compound, symmetry, case, method, surface energy [J/m²]
orthorhombic Sc₂SeS₂, Immm, (0 1 1) facet, r²SCAN+rVV10, 0.54